First-principles data

As1 Nd1 O1 Zn1 (space group P4/nmm), at 300 K by r2SCAN meta-GGA => lattice contribution to the thermal conductivity parallel to a 7.7 W/(m K), phonon thermal conductivity along b 7.7 W/(m K), lattice thermal conductivity κl in the c direction 3.0 W/(m K)